Computed values

TiNbO4 [P2_1/c, No. 14]
functional: r2SCAN+U
AFM–PM transition temperature TN: 44 K
TMF: 62 K
θCW: -9.1 K
bandwidth of the spin-wave dispersion: 54 meV
spin-wave velocity vsw (maximum): 15 km/s
slowest magnon speed: 6.6 km/s

MnNbO4 [C2/m]
functional: r2SCAN+U
AFM–PM transition temperature TN: 54 K
TMF: 119 K
θCW: 102 K
bandwidth of the spin-wave dispersion: 30 meV
spin-wave velocity vsw (maximum): 2.3 km/s
slowest magnon speed: 0.61 km/s
observed: MnNbO4 (rutile, P42/mnm): Curie-Weiss temperature -60 K (fit 78 to 295 K, magnetic susceptibility)

Ag6PdF8 [P-31m, No. 162]
functional: r²SCAN
AFM–PM transition temperature TN: 8.6 K
TMF: 11 K
θCW: -6.5 K
bandwidth of the spin-wave dispersion: 3.0 meV

CrTiF6 [P-1, No. 2]
functional: r2SCAN+U
AFM–PM transition temperature TN: 36 K
TMF: 56 K
θCW: 23 K
bandwidth of the spin-wave dispersion: 36 meV
spin-wave velocity vsw (maximum): 2.4 km/s
slowest magnon speed: 1.1 km/s

ferrosilite (ferrous metasilicate) [Pbca, No. 61]
functional: r2SCAN+U
AFM–PM transition temperature TN: 23 K
TMF: 50 K
θCW: 34 K
bandwidth of the spin-wave dispersion: 12 meV
spin-wave velocity vsw (maximum): 0.67 km/s
slowest magnon speed: 0.45 km/s
observed: Néel temperature 37 K (orthopyroxene, Mössbauer spectroscopy), Curie-Weiss temperature 30 K (orthoferrosilite, orthorhombic pyroxene)

PdVF6 [P-1, No. 2]
functional: r2SCAN+U
AFM–PM transition temperature TN: 88 K
TMF: 140 K
θCW: -165 K
bandwidth of the spin-wave dispersion: 82 meV
spin-wave velocity vsw (maximum): 17 km/s
slowest magnon speed: 7.5 km/s

Cs2TcBr5Cl [I4mm, No. 107]
functional: r2SCAN+rVV10
AFM–PM transition temperature TN: 7.0 K
TMF: 18 K
θCW: -43 K
bandwidth of the spin-wave dispersion: 5.3 meV
spin-wave velocity vsw (maximum): 4.2 km/s

Ba2CuMn(P2O7)2 [P1]
functional: r2SCAN+U
AFM–PM transition temperature TN: 11 K
TMF: 54 K
θCW: -17 K
bandwidth of the spin-wave dispersion: 32 meV
spin-wave velocity vsw (maximum): 2.7 km/s
slowest magnon speed: 0.17 km/s

V4Sn2CN [P-3m1, No. 164]
functional: r²SCAN
remark: The state that began with all its spins parallel has moments of quite other sizes, and lies 58 meV per spin above this order in r2SCAN, which is far less than in the model. So its spins don't follow the model, and none of these values can be relied on
AFM–PM transition temperature TN: 574 K
TMF: 1150 K
θCW: -542 K
bandwidth of the spin-wave dispersion: 492 meV

KCrP2S7 [C2, No. 5]
functional: r²SCAN
AFM–PM transition temperature TN: 12 K
TMF: 21 K
θCW: -25 K
bandwidth of the spin-wave dispersion: 4.5 meV
spin-wave velocity vsw (maximum): 2.9 km/s
slowest magnon speed: 1.0 km/s

Rb3MnBr5 [I4/mcm, No. 140]
functional: r2SCAN+U+rVV10
AFM–PM transition temperature TN: 1.2 K
TMF: 1.7 K
θCW: -1.7 K
bandwidth of the spin-wave dispersion: 0.18 meV
spin-wave velocity vsw (maximum): 0.15 km/s
slowest magnon speed: 0.08 km/s

NaCa3RuO6 [R-3c, No. 167]
functional: r²SCAN
AFM–PM transition temperature TN: 79 K
TMF: 104 K
θCW: -114 K
bandwidth of the spin-wave dispersion: 19 meV
spin-wave velocity vsw (maximum): 9.6 km/s